r²SCAN gives Dy2Cu(SO4)2(TeO3)2 (space group P-1, No. 2) (remark: 4f levels left out) an energy above hull of 0.0 meV/atom, a density of 5.54 g/cm³, a net moment without 4f moments of 0.00 μB per formula unit and a formation energy with spin-orbit coupling of -1.989 eV/atom. r²SCAN gives BaMo3O10 (space group P21/c, No. 14) an energy above hull of 6 meV/atom, a cohesive energy of 5.74 eV/atom and a density of 5.00 g/cm³. r2SCAN+rVV10 predicts that Rb3PrNd2Te6 (space group C2/m, No. 12) (remark: 4f levels left out) has an energy above hull of 0.0 meV/atom, a density of 5.14 g/cm³ and a formation energy with spin-orbit coupling of -1.659 eV/atom. r2SCAN+rVV10 gives C10H8AgCuN5O8 (space group P-1, No. 2) an energy above hull of 330 meV/atom, a cohesive energy of 4.89 eV/atom and a density of 2.48 g/cm³. r2SCAN+U predicts that FeGa2F9 (space group P-3m1, No. 164) has an energy above hull of 28 meV/atom and a density of 3.71 g/cm³. r²SCAN predicts that TbCmV2O8 (space group I-4m2, No. 119) (remark: 4f levels left out) has an energy above hull of 4 meV/atom, a density of 6.36 g/cm³ and a net moment without 4f moments of 7 μB per formula unit. r2SCAN+U+rVV10 gives RbTlCuBr4 (space group P21) an energy above hull of 37 meV/atom, a density of 5.09 g/cm³ and a formation energy with spin-orbit coupling of -0.987 eV/atom. r2SCAN+rVV10 predicts that ordered Hg0.5Zn0.5Se (space group Pmn21, No. 31) has an energy above hull of 24 meV/atom, a cohesive energy of 2.47 eV/atom, a density of 6.92 g/cm³ and a formation energy with spin-orbit coupling of -0.523 eV/atom. r2SCAN+rVV10 predicts that Ba2BN2Br (space group R-3m, No. 166) has an energy above hull of 0.0 meV/atom, a cohesive energy of 5.25 eV/atom and a density of 4.34 g/cm³. r2SCAN+rVV10 gives ZnIn2Cl4 (space group P21) an energy above hull of 7 meV/atom, a cohesive energy of 2.93 eV/atom and a density of 3.76 g/cm³. r²SCAN predicts that PaZrN3 (space group C2/m) has an energy above hull of 34 meV/atom, a cohesive energy of 7.12 eV/atom, a density of 9.20 g/cm³ and a formation energy with spin-orbit coupling of -1.850 eV/atom. r2SCAN+rVV10 gives C20H10F2N2O2 (space group P-1) an energy above hull of 369 meV/atom, a cohesive energy of 5.51 eV/atom and a density of 1.58 g/cm³. r²SCAN gives Cs6CaF8 (space group R-3, No. 148) an energy above hull of 53 meV/atom, a cohesive energy of 3.98 eV/atom and a density of 4.53 g/cm³. r2SCAN+rVV10 predicts that TlCaSeCl (space group R3m, No. 160) has an energy above hull of 21 meV/atom, a cohesive energy of 3.92 eV/atom, a density of 5.09 g/cm³ and a formation energy with spin-orbit coupling of -1.746 eV/atom. r2SCAN+rVV10 gives C13H12Cl2N4OPb (space group P-1, No. 2) an energy above hull of 222 meV/atom, a cohesive energy of 4.90 eV/atom, a density of 2.41 g/cm³ and a formation energy with spin-orbit coupling of -0.165 eV/atom. r2SCAN+rVV10 gives Tl3PrY2Te6 (space group C2/m) (remark: 4f levels left out) an energy above hull of 3 meV/atom, a density of 6.74 g/cm³ and a formation energy with spin-orbit coupling of -1.208 eV/atom. r²SCAN gives pyrite-type GeN2 an energy above hull of 325 meV/atom, a cohesive energy of 4.29 eV/atom and a density of 6.53 g/cm³. r²SCAN gives SrZnF4 (space group Cmc21, No. 36) an energy above hull of 15 meV/atom, a cohesive energy of 4.53 eV/atom and a density of 4.64 g/cm³. r2SCAN+U predicts that K2Cu(SeO3)2 (space group C2/m, No. 12) has an energy above hull of 0.0 meV/atom and a density of 3.96 g/cm³. r2SCAN+U gives KCo(CO3)(PO4) (space group P-1, No. 2) an energy above hull of 55 meV/atom and a density of 3.13 g/cm³. r²SCAN predicts that NaLa2OsO6 (space group P21/c, No. 14) has an energy above hull of 0.0 meV/atom, a cohesive energy of 6.06 eV/atom, a density of 7.24 g/cm³ and a formation energy with spin-orbit coupling of -2.656 eV/atom. r²SCAN predicts that Dy3NSe3 (space group Pnma, No. 62) (remark: 4f levels left out) has an energy above hull of 12 meV/atom and a density of 7.58 g/cm³. r2SCAN+rVV10 gives NaYAt4 (space group P2/m, No. 10) an energy above hull of 12 meV/atom, a density of 6.30 g/cm³ and a formation energy with spin-orbit coupling of -1.159 eV/atom. r2SCAN+U predicts that KPuO3 (space group Pm-3m) has an energy above hull of 31 meV/atom and a density of 7.09 g/cm³. r²SCAN predicts that CsLiSO4 (space group Pnma, No. 62) has an energy above hull of 0.0 meV/atom, a cohesive energy of 4.43 eV/atom and a density of 3.47 g/cm³. r2SCAN+U predicts that Mg2FeO4 (space group Cmmm, No. 65) has an energy above hull of 65 meV/atom and a density of 3.92 g/cm³. r2SCAN+U predicts that BiCoVO5 (space group P-1, No. 2) has an energy above hull of 0.0 meV/atom, a density of 6.07 g/cm³ and a formation energy with spin-orbit coupling of -1.807 eV/atom. r²SCAN gives MgAl2Si6O16 (space group P1, No. 1) an energy above hull of 57 meV/atom, a cohesive energy of 6.33 eV/atom and a density of 2.42 g/cm³. r²SCAN predicts that Cs2Mo5O16 (space group C2/c, No. 15) has an energy above hull of 0.0 meV/atom, a cohesive energy of 5.43 eV/atom and a density of 4.55 g/cm³. r2SCAN+rVV10 gives C10H10N8O6S (space group C2/c, No. 15) an energy above hull of 171 meV/atom, a cohesive energy of 4.93 eV/atom and a density of 1.92 g/cm³. r2SCAN+rVV10 gives RbLiZnPo2 (space group I-4m2) an energy above hull of 0.0 meV/atom, a cohesive energy of 2.63 eV/atom, a density of 6.12 g/cm³ and a formation energy with spin-orbit coupling of -0.739 eV/atom. r2SCAN+U+rVV10 gives Rb3NaCr2Br9 (space group P-3m1, No. 164) an energy above hull of 36 meV/atom and a density of 4.09 g/cm³.